Calculated properties

Q: What does r2SCAN give for tetragonal BCHfNi (space group P4/nmm)?
A: The energy above hull is 32 meV/atom, the cohesive energy is 6.89 eV/atom, the states at Fermi level is 0.49 per eV per atom, the unenhanced Sommerfeld coefficient is 4.64 mJ/(mol K²), the density is 10.37 g/cm³ and the formation energy with spin-orbit coupling is -0.681 eV/atom.

Q: What does r2SCAN, harmonic give for orthorhombic LaInO3 (space group Pnma) (element: O)?
A: The ratio of the lowest phonon gap's upper edge to its lower (1 if there is no gap) by r2SCAN is 1.03, the zero-point energy by r2SCAN is 52.7 meV per atom, the vibrational entropy at 298 K by r2SCAN is 120.5 J/(mol K), the mean frequency of O's vibrations by r2SCAN is 369 cm⁻¹, the mean force constant of O by r2SCAN is 147 N/m and the root-mean-square displacement of O along one axis at 0 K by r2SCAN is 0.0597 Å.

Q: What does r2SCAN give for hexagonal Fe₃Sc₂V (space group P6₃/mmc)?
A: The energy above hull is 5 meV/atom, the cohesive energy is 4.58 eV/atom, the states at Fermi level is 0.74 per eV per atom, the unenhanced Sommerfeld coefficient is 10.44 mJ/(mol K²) and the density is 5.59 g/cm³.

Q: What does r2SCAN give for monoclinic CoGe₂Hf₂ (space group C2/m)?
A: The energy above hull is 13 meV/atom, the cohesive energy is 5.68 eV/atom, the states at Fermi level is 0.56 per eV per atom, the unenhanced Sommerfeld coefficient is 6.60 mJ/(mol K²), the density is 11.44 g/cm³ and the formation energy with spin-orbit coupling is -0.643 eV/atom.

Task: estimate the r2SCAN+DMFT at 600 K with a fixed double counting result for CoRh2 (space group P42/mnm).
Answer: magnetic ions' share of the states at the poorer edge of the gap by DMFT, taken as 0 if there is no gap or a wide band sets it 0.00 % and electronic heat capacity coefficient by DMFT 30.3 mJ/(mol K²)

Task: estimate the PET-OMAD-S (machine-learned potential) result for InNiBi (space group F-43m).
Answer: lowest optical phonon at the zone centre (negative if imaginary) 119.7 cm⁻¹, mean linear thermal expansion coefficient at 300 K 13.57 10⁻⁶/K, mean Grüneisen parameter at 300 K 1.750, heat capacity at constant pressure at 300 K 74.37 J/(mol K) and entropy at 298.15 K 127.14 J/(mol K)

Task: estimate the PBEsol+DMFT result for tetragonal AlCo₂Ni (space group P4/mmm).
Answer: electronic heat capacity coefficient γ 53.96 mJ/(mol K²)

Q: What does r2SCAN give for MgAu2Al (space group Fm-3m)?
A: The energy above hull is 47 meV/atom, the cohesive energy is 3.52 eV/atom, the states at Fermi level is 0.25 per eV per atom, the unenhanced Sommerfeld coefficient is 2.36 mJ/(mol K²), the density is 11.1 g/cm³ and the formation energy with spin-orbit coupling is -0.500 eV/atom.

Q: What does r2SCAN give for BaZn2Ge2 (space group P4/nmm)?
A: The energy above hull is 9 meV/atom, the cohesive energy is 2.98 eV/atom, the states at Fermi level is 0.29 per eV per atom, the unenhanced Sommerfeld coefficient is 3.35 mJ/(mol K²) and the density is 6.36 g/cm³.

Task: estimate the r2SCAN result for cubic NiSn₂ (space group Fm3̄m).
Answer: energy above hull 11 meV/atom, cohesive energy 3.85 eV/atom, states at Fermi level 0.37 per eV per atom, unenhanced Sommerfeld coefficient 2.58 mJ/(mol K²), density 8.17 g/cm³ and formation energy with spin-orbit coupling -0.125 eV/atom

Q: What does PBEsol+DMFT give for WIr2Co (space group I4/mmm)?
A: The electronic heat capacity coefficient γ is 20.832 mJ/(mol K²).

Q: What does r2SCAN give for cubic FeIr₂Mg (space group Fm3̄m)?
A: The energy above hull is 16 meV/atom, the cohesive energy is 5.44 eV/atom, the states at Fermi level is 0.32 per eV per atom, the unenhanced Sommerfeld coefficient is 3.00 mJ/(mol K²), the density is 13.83 g/cm³ and the formation energy with spin-orbit coupling is -0.269 eV/atom.

Q: What does r2SCAN give for tetragonal Al₄AuRh₅ (space group P4/mmm)?
A: The energy above hull is 9 meV/atom, the cohesive energy is 5.42 eV/atom, the states at Fermi level is 0.30 per eV per atom, the unenhanced Sommerfeld coefficient is 7.1 mJ/(mol K²), the density is 9.91 g/cm³ and the formation energy with spin-orbit coupling is -0.923 eV/atom.

Q: What does r2SCAN, quasi-harmonic to first order, at constant pressure, with the electrons' part, if any give for NaScHfO4 (space group Pmc21)?
A: The heat capacity at constant pressure at 300 K by r2SCAN is 140.0 J/(mol K).

Q: What does r2SCAN give for rhombohedral AgCsO₈Ru₂ (space group R3̄)?
A: The energy above hull is 32 meV/atom, the cohesive energy is 4.16 eV/atom, the states at Fermi level is 0.46 per eV per atom, the unenhanced Sommerfeld coefficient is 13.2 mJ/(mol K²) and the density is 4.47 g/cm³.

Q: What does r2SCAN give for Mo6IrPt (space group Pm-3)?
A: The mean linear thermal expansion coefficient at 300 K is 7.354 10⁻⁶/K, the mean Grüneisen parameter at 300 K is 2.447, the heat capacity at constant pressure at 300 K is 198.88 J/(mol K) and the entropy at 298.15 K is 288.64 J/(mol K).